DFT results

Fe2P-type Pd$_2$Si, (10$\bar{1}$0) in-plane biaxial strain of +2% by PET-OMAD-S (machine-learned potential) -> energy relative to the unstrained cell 5.609 meV/atom, mean in-plane stress, positive in tension 2.955 GPa
orthorhombic Cr$_2$Ni$_6$Rh intermetallic (space group #69) by r2SCAN + SOC -> magnetic hardness parameter 0.83, bound on the energy product 26 kJ/m³, spin magnetisation 0.36 T